Computed values

| Crystal | Space group | System | Functional | Remark | Result |
|---|---|---|---|---|---|
| vacancy-ordered double perovskite Rb2TeBr6 | Fm-3m | holes | HSE06 with spin–orbit coupling | - | (PF/τ)_max (300 K) 21 ×10¹⁰ W/(m K² s); (PF/τ)_max (600 K) 30 ×10¹⁰ W/(m K² s); (PF/τ)_max (900 K) 34 ×10¹⁰ W/(m K² s) |
| trigonal TaSrAsO6 | P312, #149 | p-type conduction | r2SCAN with spin–orbit coupling | The holes are so heavy that they may hop rather than move in bands, which the calculation assumes | (PF/τ)_max (300 K) 14 ×10¹⁰ W/(m K² s); (PF/τ)_max (600 K) 16 ×10¹⁰ W/(m K² s); (PF/τ)_max (900 K) 16 ×10¹⁰ W/(m K² s) |
| monoclinic K3SiTe3 | C2/m, #12 | p-type conduction | r2SCAN with spin–orbit coupling | - | (PF/τ)_max (300 K) 3.9 ×10¹⁰ W/(m K² s); (PF/τ)_max (600 K) 7.8 ×10¹⁰ W/(m K² s); (PF/τ)_max (900 K) 9.5 ×10¹⁰ W/(m K² s) |
| Y2O2(CN2) | P-3m1 | electrons | HSE06 with spin–orbit coupling | - | (PF/τ)_max (300 K) 4.0 ×10¹⁰ W/(m K² s); (PF/τ)_max (600 K) 12 ×10¹⁰ W/(m K² s); (PF/τ)_max (900 K) 26 ×10¹⁰ W/(m K² s) |
| rhombohedral Y3O3S | R-3, #148 | CB electrons | HSE06 with spin–orbit coupling | - | (PF/τ)_max (300 K) 7.4 ×10¹⁰ W/(m K² s); (PF/τ)_max (600 K) 18 ×10¹⁰ W/(m K² s); (PF/τ)_max (900 K) 29 ×10¹⁰ W/(m K² s) |
| hexagonal CdTe (cadmium telluride) | P6422, #181 | p-type conduction | HSE06 with spin–orbit coupling | - | (PF/τ)_max (300 K) 9.0 ×10¹⁰ W/(m K² s); (PF/τ)_max (600 K) 18 ×10¹⁰ W/(m K² s); (PF/τ)_max (900 K) 27 ×10¹⁰ W/(m K² s) |
| iridarsenite (IrAs2) | P21/c, #14 | CB electrons | r2SCAN with spin–orbit coupling | The undoped crystal's own electrons and holes change the coefficient by 10 μV/K or more up to 10¹⁹ per cm³ at 900 K, and the second set's often at heavier doping and lower temperature too. Those values hang on the gap, and on giving electrons and holes the same relaxation time. r2SCAN usually makes a gap too narrow. HSE06 gives these bands a gap of 1.28 eV | (PF/τ)_max (300 K) 12 ×10¹⁰ W/(m K² s); (PF/τ)_max (600 K) 38 ×10¹⁰ W/(m K² s); (PF/τ)_max (900 K) 60 ×10¹⁰ W/(m K² s) |
| β-tridymite SiO2 | P63/mmc, #194 | p-type conduction | HSE06 with spin–orbit coupling | - | (PF/τ)_max (300 K) 37 ×10¹⁰ W/(m K² s); (PF/τ)_max (600 K) 58 ×10¹⁰ W/(m K² s); (PF/τ)_max (900 K) 67 ×10¹⁰ W/(m K² s) |
| rhombohedral RhBa2TeO6 | R-3m, #166 | p-type conduction | HSE06 with spin–orbit coupling | - | maximum PF/τ at 300 K with a Seebeck coefficient of at least 100 μV/K in magnitude 4.9 ×10¹⁰ W/(m K² s); maximum PF/τ at 600 K with a Seebeck coefficient of at least 100 μV/K in magnitude 9.3 ×10¹⁰ W/(m K² s) |
| trigonal Ba2NiPtO6 (barium nickel platinum oxide) | P-3m1, #164 | CB electrons | HSE06 with spin–orbit coupling | - | (PF/τ)_max (300 K) 15 ×10¹⁰ W/(m K² s); (PF/τ)_max (600 K) 27 ×10¹⁰ W/(m K² s); (PF/τ)_max (900 K) 33 ×10¹⁰ W/(m K² s) |
| monoclinic Y7ScO12 (yttrium scandium oxide) | C2/c, #15 | CB electrons | HSE06 with spin–orbit coupling | - | (PF/τ)_max (300 K) 3.1 ×10¹⁰ W/(m K² s); (PF/τ)_max (600 K) 8.1 ×10¹⁰ W/(m K² s); (PF/τ)_max (900 K) 13 ×10¹⁰ W/(m K² s) |
| tetragonal Ca2GeB2O7 | P-421m, #113 | p-type conduction | HSE06 with spin–orbit coupling | The holes are so heavy that they may hop rather than move in bands, which the calculation assumes | (PF/τ)_max (300 K) 16 ×10¹⁰ W/(m K² s); (PF/τ)_max (600 K) 18 ×10¹⁰ W/(m K² s); (PF/τ)_max (900 K) 19 ×10¹⁰ W/(m K² s) |
| orthorhombic CaGe2O5 | - | CB electrons | r2SCAN with spin–orbit coupling | - | (PF/τ)_max (600 K) 6.6 ×10¹⁰ W/(m K² s); (PF/τ)_max (900 K) 12 ×10¹⁰ W/(m K² s) |
| rhombohedral GaCdSbSe | R3m, #160 | CB electrons | HSE06 with spin–orbit coupling | - | maximum PF/τ at 600 K with a Seebeck coefficient of at least 100 μV/K in magnitude 2.8 ×10¹⁰ W/(m K² s) |
| hexagonal ScCuGe (scandium copper germanide) | P-62m, #189 | p-type conduction | HSE06 with spin–orbit coupling | - | (PF/τ)_max (300 K) 0.51 ×10¹⁰ W/(m K² s); (PF/τ)_max (600 K) 2.1 ×10¹⁰ W/(m K² s); (PF/τ)_max (900 K) 4.8 ×10¹⁰ W/(m K² s) |
| niter (KNO3) | - | CB electrons | HSE06 with spin–orbit coupling | - | (PF/τ)_max (300 K) 5.3 ×10¹⁰ W/(m K² s); (PF/τ)_max (600 K) 13 ×10¹⁰ W/(m K² s); (PF/τ)_max (900 K) 19 ×10¹⁰ W/(m K² s) |
| TaNiTe5 | Cmcm | electrons | r2SCAN with spin–orbit coupling | The undoped crystal's own electrons and holes change the coefficient by 10 μV/K or more up to 10²⁰ per cm³ at 300 K, up to 10²⁰ at 600 K and up to 10²¹ at 900 K, and the second set's often at heavier doping and lower temperature too. Those values hang on the overlap, and on giving electrons and holes the same relaxation time. r2SCAN can close a real gap. HSE06 gives these bands no gap | (PF/τ)_max (300 K) 0.024 ×10¹⁰ W/(m K² s); (PF/τ)_max (600 K) 0.24 ×10¹⁰ W/(m K² s); (PF/τ)_max (900 K) 0.74 ×10¹⁰ W/(m K² s) |
| antiperovskite BiCa3N | Pm-3m, #221 | CB electrons | HSE06 with spin–orbit coupling | - | (PF/τ)_max (300 K) 4.8 ×10¹⁰ W/(m K² s); (PF/τ)_max (600 K) 15 ×10¹⁰ W/(m K² s); (PF/τ)_max (900 K) 28 ×10¹⁰ W/(m K² s) |
| ZrOTe | P4/nmm | holes | r2SCAN with spin–orbit coupling | The undoped crystal's own electrons and holes change the coefficient by 10 μV/K or more up to 10¹⁸ per cm³ at 600 K and up to 10¹⁹ at 900 K, and the second set's often at heavier doping and lower temperature too. Those values hang on the gap, and on giving electrons and holes the same relaxation time. r2SCAN usually makes a gap too narrow. HSE06 gives these bands a gap of 1.04 eV | (PF/τ)_max (300 K) 12 ×10¹⁰ W/(m K² s); (PF/τ)_max (600 K) 42 ×10¹⁰ W/(m K² s); (PF/τ)_max (900 K) 76 ×10¹⁰ W/(m K² s) |
| cubic Ba2LuTaO6 (barium lutetium tantalum oxide) | Fm-3m, #225 | CB electrons | r2SCAN with spin–orbit coupling | - | maximum PF/τ at 300 K with a Seebeck coefficient of at least 100 μV/K in magnitude 15 ×10¹⁰ W/(m K² s) |
| monoclinic CaZnTi2O6 (calcium zinc titanium oxide) | C2/c, #15 | CB electrons | HSE06 with spin–orbit coupling | - | (PF/τ)_max (300 K) 18 ×10¹⁰ W/(m K² s); (PF/τ)_max (600 K) 22 ×10¹⁰ W/(m K² s); (PF/τ)_max (900 K) 23 ×10¹⁰ W/(m K² s) |
| Ag2GaAlSe4 | I-4 | holes | r2SCAN with spin–orbit coupling | - | (PF/τ)_max (300 K) 16 ×10¹⁰ W/(m K² s); (PF/τ)_max (600 K) 35 ×10¹⁰ W/(m K² s); (PF/τ)_max (900 K) 47 ×10¹⁰ W/(m K² s) |
| orthorhombic Al4As2O9 | Pbam, #55 | p-type conduction | HSE06 with spin–orbit coupling | - | (PF/τ)_max (300 K) 17 ×10¹⁰ W/(m K² s); (PF/τ)_max (600 K) 32 ×10¹⁰ W/(m K² s); (PF/τ)_max (900 K) 37 ×10¹⁰ W/(m K² s) |
| rhombohedral Sb2S3 | R-3m, #166 | CB electrons | HSE06 with spin–orbit coupling | - | maximum PF/τ at 900 K with a Seebeck coefficient of at least 100 μV/K in magnitude 15 ×10¹⁰ W/(m K² s) |
| rhombohedral Ba3V2Se8 (barium vanadium selenide) | R-3m, #166 | p-type conduction | HSE06 with spin–orbit coupling | - | maximum PF/τ at 300 K with a Seebeck coefficient of at least 100 μV/K in magnitude 6.2 ×10¹⁰ W/(m K² s); maximum PF/τ at 600 K with a Seebeck coefficient of at least 100 μV/K in magnitude 13 ×10¹⁰ W/(m K² s) |
| monoclinic Ga2S3 | - | CB electrons | r2SCAN with spin–orbit coupling | - | (PF/τ)_max (300 K) 8.0 ×10¹⁰ W/(m K² s); (PF/τ)_max (600 K) 24 ×10¹⁰ W/(m K² s); (PF/τ)_max (900 K) 42 ×10¹⁰ W/(m K² s) |
| orthorhombic NaOH·H2O | Pbca, #61 | CB electrons | HSE06 with spin–orbit coupling | - | (PF/τ)_max (300 K) 2.9 ×10¹⁰ W/(m K² s); (PF/τ)_max (600 K) 8.4 ×10¹⁰ W/(m K² s); (PF/τ)_max (900 K) 16 ×10¹⁰ W/(m K² s) |
| cubic ordered AlSb0.125As0.875 | F-43m, #216 | p-type conduction | HSE06 with spin–orbit coupling | - | maximum PF/τ at 600 K with a Seebeck coefficient of at least 100 μV/K in magnitude 22 ×10¹⁰ W/(m K² s) |
| tetragonal CuAuIn2Se4 (copper gold indium selenide) | I-42m, #121 | CB electrons | r2SCAN with spin–orbit coupling | The undoped crystal's own electrons and holes change the coefficient by 10 μV/K or more up to 10¹⁸ per cm³ at 300 K, up to 10¹⁹ at 600 K and up to 10¹⁹ at 900 K, and the second set's often at heavier doping and lower temperature too. Those values hang on the gap, and on giving electrons and holes the same relaxation time. r2SCAN usually makes a gap too narrow. HSE06 gives these bands a gap of 0.22 eV | (PF/τ)_max (300 K) 1.1 ×10¹⁰ W/(m K² s); (PF/τ)_max (600 K) 5.4 ×10¹⁰ W/(m K² s); (PF/τ)_max (900 K) 13 ×10¹⁰ W/(m K² s) |
| orthorhombic Cs2Te5 (cesium telluride) | Cmcm, #63 | CB electrons | r2SCAN with spin–orbit coupling | The undoped crystal's own electrons and holes change the coefficient by 10 μV/K or more up to 10¹⁸ per cm³ at 600 K and up to 10¹⁹ at 900 K, and the second set's often at heavier doping and lower temperature too. Those values hang on the gap, and on giving electrons and holes the same relaxation time. r2SCAN usually makes a gap too narrow. HSE06 gives these bands a gap of 0.83 eV | maximum PF/τ at 300 K with a Seebeck coefficient of at least 100 μV/K in magnitude 8.0 ×10¹⁰ W/(m K² s) |
| Ba2Lu2O5 | Ima2 | electrons | r2SCAN with spin–orbit coupling | - | (PF/τ)_max (300 K) 3.0 ×10¹⁰ W/(m K² s); (PF/τ)_max (600 K) 7.9 ×10¹⁰ W/(m K² s); (PF/τ)_max (900 K) 13 ×10¹⁰ W/(m K² s) |
| monoclinic CuNbO3 (copper niobium oxide) | P21/c, #14 | CB electrons | r2SCAN with spin–orbit coupling | The undoped crystal's own electrons and holes change the coefficient by 10 μV/K or more up to 10¹⁸ per cm³ at 600 K and up to 10¹⁹ at 900 K, and the second set's often at heavier doping and lower temperature too. Those values hang on the gap, and on giving electrons and holes the same relaxation time. r2SCAN usually makes a gap too narrow. HSE06 gives these bands a gap of 1.80 eV | maximum PF/τ at 300 K with a Seebeck coefficient of at least 100 μV/K in magnitude 13 ×10¹⁰ W/(m K² s) |